DFT results

According to HSE06 + spin-orbit coupling, electrons in the conduction band of barium magnesium fluoride (BaMgF₄) (space group Cmcm, No. 63) has a largest ratio of power factor to scattering time at 300 K of 3.0 ×10¹⁰ W/(m K² s), a largest ratio of power factor to scattering time at 600 K of 8.1 ×10¹⁰ W/(m K² s) and a largest ratio of power factor to scattering time at 900 K of 15 ×10¹⁰ W/(m K² s).
According to HSE06 + spin-orbit coupling, electrons in the conduction band of Ge₃Sb₄O₁₂ (space group I4̄3d, No. 220) has a largest ratio of power factor to scattering time at 300 K of 21 ×10¹⁰ W/(m K² s), a largest ratio of power factor to scattering time at 600 K of 30 ×10¹⁰ W/(m K² s) and a largest ratio of power factor to scattering time at 900 K of 33 ×10¹⁰ W/(m K² s).